Computed values

Ni2Se3 [R-3]; LDA (remark: doubtful: it includes the strain energy of another functional's geometry); formation energy: -0.34 eV atom⁻¹
Mn4SiB2 [C2/m]; r2SCAN; formation energy: -0.31 eV atom⁻¹
LuGeSe3 [P2_1/c]; HSE06+D3; formation energy: -1.13 eV atom⁻¹
Pd2AuSn [P4/mmm]; WC; formation energy: -0.36 eV atom⁻¹
Ba3Mn2As2Te2 [Pnma]; r²SCAN+rVV10; formation energy: -1.28 eV atom⁻¹
TaWN [P4/nmm]; r2SCAN; formation energy: -0.83 eV atom⁻¹
pyrochlore Pb2Gd2O7; r2SCAN; formation energy: -2.28 eV atom⁻¹
Sr2NdN2Cl [P-3m1]; vdW-DF-cx; formation energy: -1.57 eV atom⁻¹
Rb2ScPaS4 [P2/m]; r²SCAN+rVV10; formation energy: -1.85 eV atom⁻¹
Li2Ba2ThSe5 [C2/m]; r²SCAN+rVV10; formation energy: -2.03 eV atom⁻¹
Ni2RhP [I-42m]; r2SCAN; formation energy: -0.43 eV atom⁻¹
Na4ScPu3Se8 [R-3m]; r²SCAN+rVV10; formation energy: -1.78 eV atom⁻¹
PrY11In12S36 [Pm]; HSE06+D3; formation energy: -1.48 eV atom⁻¹
VP4O12 [C2/m]; r²SCAN+U; formation energy: -2.33 eV atom⁻¹
Zr4CuZnGa2 [R-3m]; LDA (remark: doubtful: it includes the strain energy of another functional's geometry); formation energy: -0.37 eV atom⁻¹
TiNbTa4C6 [C2/m]; r²SCAN+SOC; formation energy: -0.82 eV atom⁻¹
NiCu9 [Cm]; r2SCAN; formation energy: 0.02 eV atom⁻¹
NbPt2Ge3 [Pm]; r²SCAN+SOC (remark: doubtful: it includes the strain energy of another functional's geometry); formation energy: -0.35 eV atom⁻¹
B19 TiPt [Pmma]; BLYP; formation energy: -0.95 eV atom⁻¹
VSn [P6/mmm]; LAK; formation energy: 0.00 eV atom⁻¹
CuVO4 [Imma]; r²SCAN+rVV10; formation energy: -1.68 eV atom⁻¹
Y2FeCo [R3m]; r²SCAN+rVV10; formation energy: -0.01 eV atom⁻¹
Hf5Ge3N [P6_3/mcm], ISPIN = 1; r2SCAN; formation energy: -1.06 eV atom⁻¹
Mg2Zn3S4O [C2]; MACE-MPA-0+D3(BJ) (machine-learned potential); formation energy: -1.29 eV atom⁻¹
Ag2AuZn7 [Cm]; r2SCAN; formation energy: -0.03 eV atom⁻¹
CaAuBi [F-43m]; r2SCAN; formation energy: -0.81 eV atom⁻¹
Sc6Cu5Ag [Cmmm]; r2SCAN; formation energy: -0.26 eV atom⁻¹
PtNi2In [I-4m2]; SevenNet-l3i5 (machine-learned potential); formation energy: -0.22 eV atom⁻¹
TaN (tantalum mononitride) [P6_3/mmc]; r2SCAN; formation energy: -1.24 eV atom⁻¹; vs measured: TaN (hexagonal): formation enthalpy = -251 kJ/mol (298 K)
Ba2ZnGe3 [Fmmm]; r2SCAN; formation energy: -0.60 eV atom⁻¹
Ta2W2Mo [C2/m]; LDA; formation energy: -0.10 eV atom⁻¹
MnZnAs [P21/m]; r2SCAN; formation energy: -0.24 eV atom⁻¹